Calculated properties

| Crystal | Space group | Functional | Result | lab value |
|---|---|---|---|---|
| AgAlTe2 | I-42d | DFT (PBEsol) | density 5.414 g/cm³; mean distance to the nearest neighbour 2.662 Å; lattice constant a 6.284 Å; lattice constant c 12.12 Å; mean distance from the Al site to its 4 nearest neighbours 2.634 Å | a = 6.309, c = 11.85 Å (chalcopyrite, 298 K) |
| RbInBr3 | R-3, rhombohedral | r2SCAN+rVV10 | density 4.10 g/cm³; energy above competing phases 43 meV/atom; cohesive energy 2.94 eV/atom | - |
| LiMgPdIn | F-43m, cubic | r2SCAN meta-GGA | density 6.14 g/cm³; energy above competing phases 156 meV/atom; cohesive energy 2.86 eV/atom; states at Fermi level 0.30 per eV per atom | - |
| Ti2NbBr6 | P-1 | r2SCAN+rVV10 | density 4.90 g/cm³; cohesive energy 4.04 eV/atom | - |
| SrPt2Ge2 | I4/mmm | r2SCAN meta-GGA | density 10.30 g/cm³; cohesive energy 4.97 eV/atom; states at Fermi level 0.49 per eV per atom | - |
| CsYHg2Cd2 | P-3m1 | r2SCAN meta-GGA | density 7.31 g/cm³; energy above competing phases 38 meV/atom; cohesive energy 1.63 eV/atom; states at Fermi level 0.54 per eV per atom | - |
| La3Cu2Si4 | P-62m, hexagonal | r2SCAN+rVV10 | density 5.69 g/cm³; cohesive energy 5.25 eV/atom; states at Fermi level 0.35 per eV per atom | - |
| TbH3 | Fm-3m | r2SCAN meta-GGA | density 7.77 g/cm³; energy above competing phases 78 meV/atom; states at Fermi level 0.06 per eV per atom | TbH3 (hexagonal, P-3c1): density = 6.81 g/cm³ |
| Ba2CuO2Br | R-3m, rhombohedral | r2SCAN+rVV10 | density 4.85 g/cm³; energy above competing phases -6 meV/atom; cohesive energy 4.90 eV/atom | - |
| PbThF6 | P321, trigonal | r2SCAN meta-GGA | density 7.96 g/cm³; energy above competing phases 11 meV/atom; cohesive energy 5.48 eV/atom | - |
| NaMgCoH6 | F-43m, cubic | r2SCAN meta-GGA | density 2.26 g/cm³; energy above competing phases 156 meV/atom; cohesive energy 2.53 eV/atom | - |
| LiAg2Si | Fm-3m, cubic | DFT (PBEsol) | density 7.085 g/cm³; mean distance to the nearest neighbour 2.673 Å; lattice constant a 6.172 Å; mean distance from the Ag site to its 8 nearest neighbours 2.673 Å | - |
| kesterite Cu2ZnSnSe4 | I-4 | r2SCAN meta-GGA | density 5.63 g/cm³; energy above competing phases 4 meV/atom; cohesive energy 3.30 eV/atom | density = 5.68 g/cm³ (tetragonal, experimental) |
| MgNi6O7 | R-3, rhombohedral | r2SCAN+rVV10 | density 6.46 g/cm³; energy above competing phases 7 meV/atom; cohesive energy 5.13 eV/atom | - |
| ScCrC2 | P63/mmc, hexagonal | r2SCAN meta-GGA | density 4.83 g/cm³; cohesive energy 6.07 eV/atom; states at Fermi level 0.37 per eV per atom | - |
| α-Fe | - | r2SCAN meta-GGA | density 7.88 g/cm³; energy above competing phases 0 meV/atom; cohesive energy 4.66 eV/atom; states at Fermi level 0.73 per eV per atom | density = 7.8 g/cm³ (99.98% pure), cohesive energy = 4.29 eV per atom (0 K) |
| AgMoO2(AsO4) | P212121 | r2SCAN meta-GGA | density 5.00 g/cm³; energy above competing phases 29 meV/atom; cohesive energy 4.60 eV/atom | - |
| Be6CN3 | R-3, rhombohedral | r2SCAN meta-GGA | density 2.19 g/cm³; energy above competing phases 283 meV/atom; cohesive energy 5.17 eV/atom | - |
| Sr3BiN | Pm-3m, cubic | r2SCAN+rVV10 | density 5.74 g/cm³; energy above competing phases -173 meV/atom; cohesive energy 3.75 eV/atom | - |
| Bi4Fe6O15 | R3m, rhombohedral | r2SCAN+rVV10 | density 6.15 g/cm³; cohesive energy 4.76 eV/atom | - |
| NaAuI2 | P-42m | r2SCAN+rVV10 | density 5.23 g/cm³; energy above competing phases 76 meV/atom; cohesive energy 2.64 eV/atom | - |
| Sr2CrOsO6 | R32, rhombohedral | r2SCAN+U | density 7.12 g/cm³; energy above competing phases 21 meV/atom | - |
| C14 LuMg2 | - | r2SCAN meta-GGA | density 5.01 g/cm³; energy above competing phases -13 meV/atom; cohesive energy 2.63 eV/atom; states at Fermi level 0.76 per eV per atom | - |
| KLiFeO(PO4) | P21, monoclinic | r2SCAN meta-GGA | density 2.78 g/cm³; energy above competing phases 60 meV/atom; cohesive energy 4.97 eV/atom | - |